Calculated properties

| compound | space group | theory | unit cell volume (Z = 4) [Å³] |
|---|---|---|---|
| ZrP2 | Pnma | GGA-PBE | 201.6 |